Calculated properties

alumina covered by crystalline Hf$_3$ScN$_4$, interfacial oxygen 4.5 nm⁻² by r2SCAN (remark: a learned potential made the glass; this method failed its lab check) => effective work function of the metal on the dielectric 4.221 eV
amorphous Ta50La35Hf15 oxide by r2SCAN (remark: a learned potential made the glass) => DC dielectric constant 20.310
Ca$_5$Al$_2$ [R$\bar{3}$m] by r2SCAN => negative of the ratio of the real to the imaginary part of the permittivity at 633 nm 0.37, α$_s$ (opaque sample) 46 %, light transmittance τ$_v$ of a 10 nm layer 36 %, width of the hyperbolic frequency range 0.00 eV, interband ε$_2$ averaged over 800–2500 nm 29
Ba3Sr3P3I2Cl [Cm] by r2SCAN => avg. distance from Cl to its 6 NNs 3.497 Å, avg. distance from I to its 6 NNs 3.567 Å
Sr$_2$Sc$_2$O$_5$ [C2/m] by PBEsol => CBM effective mass 0.78 m_e
PbCdTe2 [I-42d], (102) surface by r2SCAN => specific surface energy 0.1 J m-2
Y$_4$NiGa$_3$ [Pmm2] by r2SCAN, harmonic => highest lattice vibrational frequency from the r2SCAN meta-GGA 206 1/cm, minimum r2SCAN phonon frequency at cell-doubling zone-boundary points (negative if imaginary) 30 1/cm, ω$_{upper}$/ω$_{lower}$ of the lowest phonon gap (r2SCAN, 1 if none) 1, harmonic vibrational heat capacity per unit volume at 298 K calculated with r2SCAN 1.742 MJ/(m³·K)
RbCuScCl$_6$ [C2] by r2SCAN+rVV10 => magnetisation μ$_{0M}$ 0.046 T
Cu2SiO4 [P42/nnm] by a test of r2SCAN+U+rVV10's magnetic order (no splitting calculated) (remark: not an altermagnet) => average altermagnetic splitting ⟨ΔE⟩ from HSE06 0.000 eV
Ag$_4$Mn$_3$O$_8$ [R32] by HSE06 => largest magnitude of the magnetisation integrated over one Mn-centred atomic sphere 2.66 μ_B
Ta$_3$CoNi$_2$Si$_3$ [P3m1] by SevenNet-0 (machine-learned potential) (remark: without LO-TO splitting) => top zone-centre optical mode 338 1/cm
LaCr(PO4)2 [P-3] by r2SCAN+U => C$_{11}$ 128 GPa, C$_{12}$ 6.6 GPa, C$_{13}$ 60.6 GPa, C$_{33}$ 191 GPa, C$_{44}$ 78.9 GPa, C$_{14}$ 19.8 GPa
PtC$_8$H$_{12}$S$_4$ [P$\bar{1}$] by r2SCAN+rVV10 => Bader partial charge averaged over Pt sites 0.26 e, Bader partial charge averaged over C sites -0.11 e, Bader partial charge averaged over H sites 0.05 e, Bader partial charge averaged over S sites 0.02 e
Sr$_2$CuCrO$_3$S [P4/nmm] by r2SCAN => absolute value of eQV_zz/h at the chromium nucleus 25.3 MHz, highest zero-field quadrupole resonance frequency of the Cr nuclei 12.7 MHz, principal EFG component V$_{zz}$ at the S site 1.86 ×10²¹ V/m², η of the EFG at S 0.00, absolute value of eQV_zz/h at the sulfur nucleus 3.11 MHz, highest zero-field quadrupole resonance frequency of the S nuclei 1.56 MHz
Sc5InN5 [P4/mmm] by r2SCAN => compression modulus 128 GPa
CsMnVF$_6$ [P$\bar{3}$1c] by HSE06 => largest on-site spin moment 4.645 μ_B